DFT (r2SCAN) predicts that PNO (P-4) has a unit cell volume of 149.4 Å³ and a number of atoms in the cell of 12. hybrid DFT (HSE06) gives RbKC2O2 (Cmcm) a unit cell volume (24 atoms) of 430.6 Å³.